* monoclinic V2TiBaO8 (space group C2/m, no. 12), electrons: r²SCAN + spin-orbit coupling Seebeck coefficient at 600 K (doping 1e+18 per cm³) -635 μV/K, Seebeck coefficient at 600 K (doping 1e+19 per cm³) -437 μV/K, Seebeck coefficient at 600 K (doping 1e+20 per cm³) -242 μV/K, Seebeck coefficient at 600 K (doping 1e+21 per cm³) -71 μV/K
* YHfAu4 (space group P4/mmm): DFT (r2SCAN) elastic constant (C11) 172 GPa, elastic constant (C12) 128 GPa, elastic constant (C13) 102 GPa, elastic constant (C33) 250 GPa, elastic constant (C44) 53.0 GPa, elastic constant (C66) 90.7 GPa
* apatite-type Ba5As3O12Cl: DFT (r2SCAN) mean Bader basin volume (Ba) 24.5 Å³, mean Bader basin volume (As) 8.0 Å³, mean Bader basin volume (O) 16.7 Å³, mean Bader basin volume (Cl) 29.8 Å³
* orthorhombic PtPd2Mg8 (space group Immm, no. 71): DFT (r2SCAN) wavelength (dip in reflectance) 520 nm, reflectance (dip in reflectance) 55 %
* Ca2SnSiTe6 (space group C2/m): DFT (r2SCAN) volume 36 Å³ per atom
* orthorhombic Al2MnY (space group Cmcm, no. 63): DFT (r2SCAN) electrons per atom (filled shells, Y 4d) 2.2, band centre from the Fermi level (filled shells, Y 4d) -1.89 eV, electrons per atom (filled shells, Mn 3d) 5.6, band centre from the Fermi level (filled shells, Mn 3d) -2.85 eV, electrons per atom (filled shells, Al 3p) 2.4, band centre from the Fermi level (filled shells, Al 3p) -2.45 eV
* orthorhombic Au2La5N2 (space group Ima2, no. 46): r²SCAN+rVV10 mean Bader basin volume (La) 24.7 Å³, mean Bader basin volume (Au) 40.4 Å³, mean Bader basin volume (N) 17.5 Å³
* tetragonal Co2ZrSi2 (space group I4/mmm, no. 139): DFT (r2SCAN) resistivity times mean free path, ρλ (along c) 8.704 10⁻¹⁶ Ω m²
* sudburyite (PdSb) (space group P63/mmc): DFT (r2SCAN) shear modulus 33.2 GPa, Young's modulus 91.0 GPa, Poisson ratio 0.37, density 9.19 g/cm³, hydrostatic bulk modulus 115 GPa, universal anisotropy index 0.73 [measured: density 9.41 g/cm³ (sudburyite, X-ray density)]
* monoclinic Ga8Pd3Y3 (space group C2/m, no. 12): DFT (r2SCAN) absorption of a small sphere in water (400 to 700 nm) 15 μm²/μm³, absorption of a small sphere in water (700 to 1350 nm) 4.0 μm²/μm³
* NbVO3F (space group Cc): r²SCAN+U density 4.93 g/cm³, energy above competing phases 10 meV/atom
* tetragonal FeCs2BrF6 (space group I4/mmm, no. 139), -2.4% uniaxial strain along [110]: LDA+U largest spin moment on one atom 4.149 μB, energy relative to the unstrained cell 2.248 meV/atom, uniaxial stress, positive in tension -1.721 GPa
* orthorhombic RhZrY (space group Pnma, no. 62): DFT (r2SCAN) field gradient Vzz (Rh) 12.4 ×10²¹ V/m², field gradient's asymmetry (Rh) 0.42
* monoclinic SnNbZr2S8 (space group P2/m, no. 10): rVV10 energy of formation -1.2 eV per atom
* tetragonal Al4Fe3Mn (space group P4/mmm, no. 123): DFT (r2SCAN) rms displacement along one axis at 298 K (Mn) 0.066 Å, rms displacement along one axis at 298 K (Fe) 0.072 Å, rms displacement along one axis at 298 K (Al) 0.071 Å
* Tl3Ho2TmSe6 (space group C2/m): r²SCAN+rVV10 electrons per atom (filled shells, Tl 6s) 1.9, band centre from the valence band top (filled shells, Tl 6s) -5.04 eV, electrons per atom (filled shells, Tl 6p) 0.9, electrons per atom (filled shells, Ho 5d) 1.8, electrons per atom (filled shells, Tm 5d) 1.8, electrons per atom (filled shells, Se 4p) 4.6
* monoclinic Zn(NO3)2·2H2O (space group P21/c, no. 14): r²SCAN+rVV10 gap slope with pressure -23.8 meV/GPa, calculated gap slope with log volume 0.76 eV, calculated least direct gap slope with log volume 0.45 eV, hydrostatic bulk modulus 31.7 GPa
* In2O3(110) (bixbyite structure)–Sc(0001) interface: r²SCAN+rVV10 (remark: the interface didn't stay intact; this method failed its lab check) work of separation 5.98 J/m², work of adhesion (at most twice the metal's surface energy) 3.00 J/m², contact angle 0 degrees
* orthorhombic VK3Te2Se2 (space group Fmm2, no. 42): r²SCAN+rVV10 nearest neighbours (V–Se) 2.25 Å, nearest neighbours (V–Te) 2.54 Å, nearest neighbours (K–Se) 3.24 Å
* CaNiCuGa (space group R3m): DFT (r2SCAN) (remark: metallic, and in good metals electrons carry most of the heat) bulk over shear modulus 2.13, longitudinal sound speed 4.66 km/s, transverse sound speed 2.50 km/s, mean sound speed 2.79 km/s, Debye temperature 316 K, minimum lattice thermal conductivity 0.77 W/(m K)
* tetragonal Ti2LaSrO6 (space group I-42m, no. 121): hybrid DFT (HSE06) calculated gap of one spin 4.76 eV
* monoclinic V3CrP4 (space group Pm, no. 6), -2% biaxial strain in the (001) plane: DFT (PBEsol) volume 12 Å³ per atom
* IrCo5Ag2 (space group Amm2): PBEsol+DMFT largest lasting moment of a d shell in the paramagnet 1.671 μB, largest instantaneous moment of a d shell 1.885 μB
* trigonal Zn2Sr2O2TeSe (space group P3m1, no. 156), holes: HSE06 + spin-orbit coupling Seebeck coefficient at 300 K (doping 1e+18 per cm³) 420 μV/K, Seebeck coefficient at 300 K (doping 1e+19 per cm³) 222 μV/K, Seebeck coefficient at 300 K (doping 1e+20 per cm³) 51 μV/K